Calculated properties

| Crystal | Space group | Method | Result |
|---|---|---|---|
| rhombohedral Cl4H3K | R-3c, #167 | DFT-r2SCAN | mean phonon frequency (K) 88 cm-1; mean phonon frequency (H) 1078 cm-1; mean phonon frequency (Cl) 116 cm-1 |
| orthorhombic Cl3F3N3P3 | Cmc2_1, #36 | r²SCAN+rVV10 | mean phonon frequency (P) 574 cm-1; mean phonon frequency (N) 653 cm-1; mean phonon frequency (Cl) 197 cm-1; mean phonon frequency (F) 367 cm-1 |
| orthorhombic calcium chloride | Pnnm, #58 | r²SCAN+rVV10 | mean phonon frequency (Ca) 185 cm-1; mean phonon frequency (Cl) 148 cm-1 |
| triclinic potassium gadolinium molybdate | - | DFT-r2SCAN | mean phonon frequency (K) 136 cm-1; mean phonon frequency (Gd) 125 cm-1; mean phonon frequency (Mo) 284 cm-1; mean phonon frequency (O) 436 cm-1 |
| α-magnesium hydride | - | DFT-r2SCAN | mean phonon frequency (Mg) 245 cm-1; mean phonon frequency (H) 1012 cm-1 |
| Cu2CdO4 | I41/a | DFT-r2SCAN | mean phonon frequency (Cu) 283 cm-1; mean phonon frequency (Cd) 123 cm-1; mean phonon frequency (O) 458 cm-1 |
| monoclinic B2Dy2Na2O10Te | P2_1/c, #14 | DFT-r2SCAN | mean phonon frequency (Na) 167 cm-1; mean phonon frequency (Dy) 146 cm-1; mean phonon frequency (B) 899 cm-1; mean phonon frequency (Te) 262 cm-1; mean phonon frequency (O) 480 cm-1 |
| orthorhombic CuInSTe | I2_12_12_1, #24 | r²SCAN+rVV10 | mean phonon frequency 149 cm-1; Debye temperature of the mean phonon frequency 286 K; widest phonon gap 56 cm-1; zero point energy 27.7 meV/atom; isochoric specific heat at 298 K 0.279 J/(g K) |
| tetragonal Ba2GaMoO6 | I4/mmm, #139 | r²SCAN+U | mean phonon frequency (Ba) 121 cm-1; mean phonon frequency (Ga) 203 cm-1; mean phonon frequency (Mo) 258 cm-1; mean phonon frequency (O) 386 cm-1 |
| Ca6TeSe5 | C2/m | r²SCAN+rVV10 | mean phonon frequency (Ca) 174 cm-1; mean phonon frequency (Te) 106 cm-1; mean phonon frequency (Se) 127 cm-1 |
| orthorhombic As2Ba2Zn | Cmc2_1, #36 | r²SCAN+rVV10 | mean phonon frequency (Ba) 85 cm-1; mean phonon frequency (Zn) 129 cm-1; mean phonon frequency (As) 132 cm-1 |
| triclinic CoMnO7P2 | P1, #1 | r²SCAN+U | mean phonon frequency (Co) 195 cm-1; mean phonon frequency (Mn) 178 cm-1; mean phonon frequency (P) 642 cm-1; mean phonon frequency (O) 516 cm-1 |
| rhombohedral B6BaNi12 | R-3m, #166 | DFT-r2SCAN | mean phonon frequency (Ba) 111 cm-1; mean phonon frequency (Ni) 220 cm-1; mean phonon frequency (B) 490 cm-1 |
| rhombohedral As2Sn2Sr | R-3m, #166 | r²SCAN+rVV10 | mean phonon frequency 119 cm-1; Debye temperature of the mean phonon frequency 227 K; widest phonon gap 0 cm-1; zero point energy 22.0 meV/atom; isochoric specific heat at 298 K 0.255 J/(g K) |
| tetragonal thulium pyrogermanate | - | DFT-r2SCAN | mean phonon frequency (Tm) 141 cm-1; mean phonon frequency (Ge) 305 cm-1; mean phonon frequency (O) 465 cm-1 |
| Pd3Se2 | R32 | DFT-r2SCAN | mean phonon frequency (Pd) 131 cm-1; mean phonon frequency (Se) 158 cm-1 |
| C6H10S | C2/c | r²SCAN+rVV10 | mean phonon frequency (C) 747 cm-1; mean phonon frequency (H) 1624 cm-1; mean phonon frequency (S) 265 cm-1 |
| orthorhombic AsBeGeP | I2_12_12_1, #24 | DFT-r2SCAN | mean phonon frequency (Be) 498 cm-1; mean phonon frequency (Ge) 202 cm-1; mean phonon frequency (As) 189 cm-1; mean phonon frequency (P) 309 cm-1 |
| monoclinic Mg3Si2Sr | C2/m, #12 | DFT-r2SCAN | mean phonon frequency (Sr) 97 cm-1; mean phonon frequency (Mg) 215 cm-1; mean phonon frequency (Si) 220 cm-1 |
| monoclinic Al3N4Y | Cm, #8 | DFT-r2SCAN | mean phonon frequency (Y) 217 cm-1; mean phonon frequency (Al) 389 cm-1; mean phonon frequency (N) 555 cm-1 |
| NiScON | P4/mmm | DFT-r2SCAN | mean phonon frequency (Ni) 186 cm-1; mean phonon frequency (Sc) 288 cm-1; mean phonon frequency (O) 378 cm-1; mean phonon frequency (N) 501 cm-1 |
| Sr3InP3 | Pnma | r²SCAN+rVV10 | mean phonon frequency (Sr) 113 cm-1; mean phonon frequency (In) 121 cm-1; mean phonon frequency (P) 224 cm-1 |
| Mg3RuO6 | R-3 | DFT-r2SCAN | mean phonon frequency (Mg) 293 cm-1; mean phonon frequency (Ru) 264 cm-1; mean phonon frequency (O) 425 cm-1 |
| tetragonal CoGeLa | P4/nmm, #129 | DFT-r2SCAN | mean phonon frequency (La) 106 cm-1; mean phonon frequency (Co) 165 cm-1; mean phonon frequency (Ge) 161 cm-1 |